First-principles data

| crystal | space group | functional | absorption threshold for vertical transitions at α = 1 μm⁻¹ [eV] | calculated absorption threshold measured from the band-gap energy [eV] | absorption threshold for vertical transitions at α = 10 μm⁻¹ [eV] | absorption coefficient at 589 nm from direct transitions [per μm] | maximum theoretical PV efficiency for a 0.5-micrometer-thick absorber (direct absorption only) [%] |
|---|---|---|---|---|---|---|---|
| tetragonal BaLaFeO<sub>4</sub> | I4mm, no. 107 | r²SCAN+U shifted to the HSE06 gap | 3.68 | 0.20 | 4.35 | 0.00 | 0.7 |
| hexagonal BaCo(CO<sub>3</sub>)F<sub>2</sub> | P6<sub>3</sub>, no. 173 | r²SCAN+U shifted to the HSE06 gap | 5.16 | 0.10 | 6.08 | 0.00 | 0.0 |
| AcFeO3 | Imma | r²SCAN+U shifted to the HSE06 gap | 3.78 | 0.09 | 3.92 | 0.00 | 0.3 |
| CsCrTe2O8 | P-3 | r²SCAN shifted to the HSE06 gap | 3.91 | 0.45 | 4.38 | 0.00 | 0.2 |